Computed values

Within PBE+D3(BJ), ZrMoS4 in P-6m2 is found to have a volume of the conventional unit cell (Z = 1) of 115.6 Å³.
Within DFT-HSE06, CaZnGa3 in I-4m2 is found to have a unit-cell volume of 195.6 Å³ and a number of atoms in the cell of 10.
Within DFT-PBE, Ti3Sn2C2 in P-3m1 is found to have a unit cell volume of 106.8 Å³, a number of atoms in the cell of 7 and a volume per atom of 15.25 Å³.
K2Nb2MoSi6N12 in P-62m was studied in DFT-r2SCAN, where its volume of the conventional unit cell (23 atoms) equals 265.4 Å³ and its volume per atom equals 11.54 Å³.
Within PET-OMat-S (machine-learned potential), GeScSbTe4 in I-4m2 is found to have a cell volume V (14 atoms) of 440.8 Å³.
Within optB88-vdW, orthorhombic Ruddlesden–Popper La-4310 in Cmce is found to have a volume of the unit cell (Z = 4) of 828.9 Å³.
Within DFT-r2SCAN, Cr2Fe3NiPt2 in Fmmm is found to have a cell volume V (Z = 4) of 416.6 Å³.
Within DFT-PBEsol, AgAl in P-6m2 is found to have a volume of the conventional unit cell (Z = 1) of 32.38 Å³.
Y2In in P6_3/mmc was studied in PET-OMat-S (machine-learned potential), where its unit cell volume equals 170.3 Å³, its number of formula units Z equals 2 and its volume per atom equals 28.39 Å³.
Within DFT-r2SCAN, Mg2Ag3Ga3 in Pmmm is found to have a cell volume V (Z = 1) of 139.0 Å³.
Heusler ZrNi2Al was studied in DFT (LDA), where its volume of the unit cell equals 215.8 Å³ and its number of formula units Z equals 4.
CaZnIn in P6_3/mmc was studied in DFT-r2SCAN, where its cell volume equals 142.4 Å³ and its number of formula units Z equals 2.
Ti2CuPtAl4 in P4/mmm was studied in MACE-MPA-0 (machine-learned potential), where its cell volume equals 119.4 Å³ and its number of atoms in the cell equals 8.
AuInAsCl in Pmn2_1 was studied in PBE+D3(BJ), where its cell volume equals 185.0 Å³ and its number of formula units Z equals 2.
Sr6SnGeO2 in Imm2 was studied in DFT-HSE06, where its cell volume V (20 atoms) equals 535.1 Å³.
ScV3B8 in P6/mmm was studied in PET-OMat-S (machine-learned potential), where its volume of the conventional unit cell equals 100.1 Å³ and its number of atoms in the cell equals 12.